Calculated properties

| Compound | Space group | Method | Remark | Result |
|---|---|---|---|---|
| BiMnO₃ | C2/m | r2SCAN+rVV10 | - | total spin moment per formula unit 0.00 μB |
| Ru9Co | P-6m2 | DFT-PBEsol | another spin order may be lower | total spin moment 1.27 μB/formula unit |
| TaMo₂Te₆ | C2/m | r2SCAN+rVV10 | - | magnetic moment per formula unit 0.00 μB |
| VNbO₄ | Cmmm | SCAN | other calculations of this phase find no net moment | magnetic moment 1.95 μB per formula unit |
| Fe3Au | Pm-3m | DFT-r2SCAN | - | total magnetic moment 8.89 μB per formula unit |
| NbV₂S₆ | P-31m | TM | another spin order may be lower | total magnetic moment 2.48 μB per formula unit |
| Ca2GeO4 | Pnma | DFT-r2SCAN | - | total magnetic moment 0.00 μB per formula unit |
| LiRaSeF | P4/nmm | DFT-HSE06 | - | total magnetic moment 0.00 μB per formula unit |
| EuNiSn₃ | I4mm | DFT-PBEsol | another spin order may be lower | total spin moment 6.87 μB per formula unit |
| Sc₃TaN₄ | Pm-3m | DFT-r2SCAN | - | total magnetic moment per formula unit 0.00 μB |
| GeH₄ | I4/mmm | r2SCAN+D4 | - | total magnetic moment per formula unit 0.00 μB |
| Ga₃AlS₄ | P2₁/m | DFT-r2SCAN | - | total magnetic moment per formula unit 0.00 μB |